{"compound": "tin selenide Sn5Se7", "space_group": "C2/m, No. 12", "system": "(20-1) slab", "method": "DFT-r2SCAN", "surface energy [J/m²]": 0.1}
{"compound": "Y2ScIn3 intermetallic", "space_group": "P4/mmm, No. 123", "method": "DFT-r2SCAN", "bulk modulus [GPa]": 64}
{"compound": "DyNiIn intermetallic", "space_group": "P-62m, No. 189", "method": "DFT-r2SCAN", "mean Bader charge (Dy) [e]": 1.46, "mean Bader charge (Ni) [e]": -1.08, "mean Bader charge (In) [e]": -0.38}
{"compound": "Y2CuO4", "space_group": "Cmce", "system": "(110) surface, 9.8 Å film", "method": "DFT-r2SCAN", "surface electron affinity [eV]": 4.4}
{"compound": "zinc nickel oxide ZnNi9O10", "space_group": "P-1, No. 2", "method": "r2SCAN+U", "volume [Å³ per atom]": 9}
{"compound": "tetragonal CsO2", "method": "revTPSS", "formation energy [eV per atom]": -0.9, "observed": "formation enthalpy = -286 kJ/mol (298 K)"}
{"compound": "magnesium manganese phosphide MgMn6P4", "space_group": "P-6m2, No. 187", "method": "DFT-r2SCAN", "plasma frequency [eV]": 1.81, "rms Fermi velocity [×10⁵ m/s]": 1.92, "resistivity times mean free path [×10⁻¹⁶ Ω m²]": 31.9, "lowest plasma frequency [eV]": 1.68, "highest plasma frequency [eV]": 2.04, "resistivity times mean free path along best axis [×10⁻¹⁶ Ω m²]": 26.4}
{"compound": "silver cadmium ruthenium oxide Ag3Cd2RuO6", "space_group": "C2/m, No. 12", "method": "DFT-r2SCAN", "field gradient Vzz (Cd) [×10²¹ V/m²]": 6.71, "field gradient's asymmetry (Cd)": 0.01, "field gradient Vzz (Ru) [×10²¹ V/m²]": 2.76, "field gradient's asymmetry (Ru)": 0.01, "quadrupole coupling size (Ru) [MHz]": 30.7, "highest NQR line (Ru) [MHz]": 9.21}